According to r2SCAN meta-GGA, TbAg2Si2 in I4/mmm has a shortest Si–Si distance of 2.28 Å, a shortest Ag–Si distance of 2.58 Å and a shortest Tb–Si distance of 3.14 Å.
According to r2SCAN meta-GGA, La<sub>7</sub>NdBi<sub>7</sub>IO<sub>32</sub> in P1, no. 1 (ISPIN = 1) has an E<sub>f</sub> of -2.10 eV/atom.